Calculations on a sodium-on-dysprosium antisite in NaDySe$_2$ (#166) (in the growth that favours it most) with r²SCAN+rVV10 with HSE06 band edges (remark: further charges may be stable) yield a formation energy with Fermi level at valence band top (charge -1) of 1.84 eV and a formation energy with Fermi level at valence band top (charge -2) of 2.46 eV.